## amorphous 54.3TiO2–23.4WO3–16SiO2–6.4Nb2O5 (mol%)
r2SCAN+rVV10 results
remark: a learned potential made the glass; this method failed its lab check; its conductivities tend to be low
600 K thermal conductivity by the Allen-Feldman (AF) method: 0.984 W/m·K

## LuH2S2Cl (P2_1/m, monoclinic)
r2SCAN+rVV10 results
computed E_gap: 2.56 eV

## WMoS4 (Amm2), N on S's site, site 4e at 0.5 0.12 0.83
r2SCAN+rVV10 with HSE06 band edges results
no. of unpaired electrons for defect charge 0: 1
no. of unpaired electrons for defect charge -1: 0.00

## Ba6SbS4 (Cmcm, orthorhombic)
r2SCAN+rVV10 results
C44: 15.7 GPa
C55: 21.6 GPa
C66: 30.7 GPa

## tetragonal SnO, dilute zirconium incorporated on the tin sublattice
r2SCAN+rVV10 results
remark: with a chemical potential of 0.0 eV for the replaced atom
solution enthalpy referenced to the pure solute element: -2.14 eV

## NdMoO4Br (P-1, triclinic)
r2SCAN results
hole effective mass along the a axis: 0.57 m_e

## BaAu3Sn (I4mm)
r2SCAN results
unscreened plasma frequency: 3.72 eV
root-mean-square Fermi velocity: 5.49 ×10⁵ m/s
ρλ: 21.6 ×10⁻¹⁶ Ω m²
ωp,min: 3.40 eV
maximum plasma frequency: 3.87 eV
product of bulk resistivity and mean free path (ρ0λ) along the optimal axis: 20.2 ×10⁻¹⁶ Ω m²

## layered perovskite KLaTiO4, absolute temperature 300 K
r2SCAN results
lattice contribution to the thermal conductivity parallel to a: 5.0 W/m·K
κph ∥ b: 5.0 W/m·K
lattice thermal conductivity κl in the c direction: 1.7 W/m·K

## barium rhodium antimonide BaRh2Sb2 (I4/mmm, tetragonal)
PBEsol results
frequency of the lowest Γ-point optical mode (negative values denote imaginary frequencies): 81.87 cm⁻¹

## LaYGeSe (R3m, rhombohedral)
r2SCAN results
remark: doubtful
ab-plane electron-phonon resistivity at 300 K: 63.56 micro-ohm cm
phonon contribution to the c-axis resistivity at 300 K: 76.58 micro-ohm cm
EPC constant λ: 0.125
electron mean free path at 300 K: 15.63 nm

## NiBr2 (0001) on a BeTe (110) substrate
r2SCAN+rVV10 with HSE06 band edges results
valence-band offset (NiBr2 minus BeTe): -1.76 eV
conduction-band offset (NiBr2 minus BeTe): -0.86 eV

## BaCu4S3 (Cmcm), Ba vacancy, in the growth that favours it most
r2SCAN with HSE06 band edges results
remark: The perfect crystal gains by a distortion that a defect or a carrier set off in another calculation, so it is probably unstable at 0 K, and these numbers are for the undistorted form
formation energy with the Fermi level at midgap: 0.37 eV